Computed values

DFT-PBEsol predicts that ZnNi2Sc2 (space group Immm) has a volume of the unit cell (10 atoms) of 153.2 Å³.
DFT (LDA) gives ZnNiSc2 (space group P4/mmm) a volume of the unit cell (4 atoms) of 63.47 Å³.
DFT-r2SCAN predicts that RhAcGe (space group Pnma) has a volume of the unit cell (12 atoms) of 265.8 Å³.
DFT-r2SCAN gives BeCu2 (space group Fd-3m) a volume of the unit cell of 992.6 Å³ and a number of formula units Z of 32.
DFT-r2SCAN gives MoWTi2C3 (space group Cm) a volume of the unit cell of 157.9 Å³, a number of atoms in the cell of 14 and a volume per atom of 11.28 Å³.
DFT-r2SCAN predicts that low-temperature phase BiMn (space group P63/mmc) has a volume of the unit cell of 97.28 Å³ and a number of atoms in the cell of 4.
MACE-MPA-0 (machine-learned potential) predicts that Pt3Mn2Fe (space group P3m1) (remark: not the ground state) has a volume of the unit cell of 86.94 Å³ and a number of atoms in the cell of 6.
DFT (LDA) gives TaHfC2 (space group P2/m) a volume of the unit cell of 135.2 Å³ and a number of formula units Z of 3.